First-principles data

PET-MAD-S 1.6 (machine-learned potential) gives Ga4PAs2Sb in Pm, no. 6 a cell volume of 188.2 Å³ and a number of atoms in the cell of 8.
DFT (PBE) predicts that LuRu2Si2 in I4/mmm, no. 139 has a unit-cell volume (10 atoms) of 163.8 Å³ and a volume per atom of 16.38 Å³.
DFT (PBEsol) gives Sc3AlN4 in Cmmm, no. 65 a cell volume of 167.7 Å³ and a number of formula units Z of 2.
r2SCAN meta-GGA predicts that Sr4ScO5 in C2/m, no. 12 has a volume of the unit cell of 753.2 Å³, a number of atoms in the cell of 40 and a volume per atom of 18.83 Å³.
r2SCAN meta-GGA gives SrGeTe2 in P4/mmm a volume of the conventional unit cell (4 atoms) of 131.7 Å³.
HSE06 hybrid DFT predicts that α-SrCr2O4 has a cell volume (Z = 4) of 349.2 Å³ and a volume per atom of 12.47 Å³.
DFT-LDA gives LaRh3Al2 in P6/mmm, no. 191 a unit cell volume (Z = 1) of 100.3 Å³.
DFT (PBE) predicts that ordered Hf0.75Zr0.25O2 in P-42m, no. 111 has a conventional cell volume of 135.1 Å³, a number of atoms in the cell of 12 and a volume per atom of 11.26 Å³.
r2SCAN meta-GGA predicts that Ra2HgSn in Fm-3m, no. 225 has a unit cell volume (Z = 4) of 653.3 Å³.
MACE-MPA-0 (machine-learned potential) predicts that LaPtNi4 in Cmmm, no. 65 has a volume of the conventional unit cell of 183.6 Å³ and a number of atoms in the cell of 12.
r2SCAN meta-GGA gives GdAgO2 in R-3m a unit cell volume (hexagonal axes, 12 atoms) of 206.6 Å³.
DFT-LDA gives ZrSnSe2Te2 in P2/m, no. 10 a unit cell volume of 166.3 Å³, a number of formula units Z of 1 and a volume per atom of 27.72 Å³.